DFT results

crystal	space group	case	theory	cutoff frequency for 50% of the phonon heat transport in 100 nm grains [1/cm]	cutoff frequency for 90% of the phonon heat transport in 100 nm grains [1/cm]
RuAsO4	I41md, no. 109	temp. 600 K	r2SCAN meta-GGA	114	327
anti-Ruddlesden-Popper Na4OI2	-	temp. 300 K	r2SCAN meta-GGA	45	203
ordered MgSe0.5S0.5	P-4m2, no. 115	temp. 300 K	r2SCAN meta-GGA	79	160
Sm3BeCrS7	P63	at 300 K	r2SCAN meta-GGA	48	175
Al2SiTe	I-42d, no. 122	temp. 600 K	r2SCAN+rVV10	62	137
Cu3WO6	Pa-3, no. 205	temp. 300 K	r2SCAN meta-GGA	34	140
SrGe3S4	Pm, no. 6	temp. 600 K	r2SCAN meta-GGA	60	150
barium nickel tungstate	Fm-3m, no. 225	temp. 300 K	r2SCAN+U	87	370
Sr2ZnSbN	P21/m, no. 11	temp. 600 K	r2SCAN+rVV10	56	110
indium tantalate	C2/m, no. 12	temp. 600 K	r2SCAN meta-GGA	74	382
Gd2SnS5	Pbam	at 300 K	r2SCAN meta-GGA	73	192
tantalum trisulfide	C2/m, no. 12	temp. 300 K	r2SCAN+rVV10	78	249
Ba3TlBr	P21/m	at 300 K	r2SCAN+rVV10	25	64
LuGaO3	P63cm	at 600 K	r2SCAN meta-GGA	74	173
ordered BaSe0.8S0.2	Immm, no. 71	temp. 300 K	r2SCAN+rVV10	59	97
Cu2ZnSnSeS3	P1	at 300 K	r2SCAN meta-GGA	48	90
BaCrSe2F	P21/m, no. 11	temp. 600 K	r2SCAN meta-GGA	50	137
CAS2	P-3c1, no. 165	temp. 300 K	r2SCAN meta-GGA	118	305
Zr2RuPdBi2	I-42d, no. 122	temp. 300 K	r2SCAN meta-GGA	59	102
β-strontium aluminate	P63, no. 173	temp. 300 K	r2SCAN meta-GGA	90	522
Ca2InOsO6	P21/c, no. 14	temp. 600 K	r2SCAN meta-GGA	75	291
ordered AlAs0.5P0.5	P-4m2, no. 115	temp. 600 K	r2SCAN meta-GGA	104	194
Gd2OS2	P21/c, no. 14	temp. 600 K	r2SCAN meta-GGA	52	153
SrAlIO6	P-31c, no. 163	temp. 300 K	r2SCAN meta-GGA	89	234
tantalum oxyphosphate	P4/n, no. 85	temp. 300 K	r2SCAN meta-GGA	107	395
SrAg2SnSeS3	P1, no. 1	temp. 300 K	r2SCAN+rVV10	31	111
neodymium dioxymonocyanamide	P-3m1, no. 164	temp. 300 K	r2SCAN meta-GGA	90	175
Zn2CrN3	Cmc21, no. 36	temp. 300 K	r2SCAN meta-GGA	86	170
Sr2Ag(PO4)2	C2/m, no. 12	temp. 300 K	r2SCAN meta-GGA	64	214